Computed values

When the 99Ru Mössbauer spectrum of Ti4FeRu3 (Pmmm) is calculated with r2SCAN, the mean isomer shift against Ru metal is 0.07 mm/s.
When Ru-99 Mossbauer data on ScZr2Ru3 (P4/mmm, #123) is calculated with r2SCAN, the mean isomer shift against Ru metal is -0.07 mm/s.
When Ru-99 Mossbauer data on Ru5PtGa6 (Immm, #71) is calculated with r2SCAN, the mean isomer shift against Ru metal is -0.63 mm/s.